Computed values

Calculations on InTa4Te4Se4 [F-43m, No. 216] with r2SCAN+rVV10 yield a formation energy of -0.65 eV atom⁻¹.

With r2SCAN+rVV10, we obtain for YCdInCl6 [P-31c, No. 163] a calculated minimum direct band gap of 3.12 eV.